DFT results

When hexagonal MnPd3 (No. 194) is calculated with DFT (PBE), the net magnetic moment per f.u. is 0.00 μB. When orthorhombic Y2Mn4SnSi3 (No. 38) is calculated with DFT (PBEsol) (remark: another spin order may be lower), the net magnetic moment per f.u. is 7.12 μB. We ran r²SCAN+rVV10 on trigonal Ba2MnPt2 (No. 164) and found that its net magnetic moment per f.u. is 0.00 μB. When trigonal PbInSbSe3 (No. 156) is calculated with r²SCAN+rVV10, the net magnetic moment per f.u. is 0.00 μB.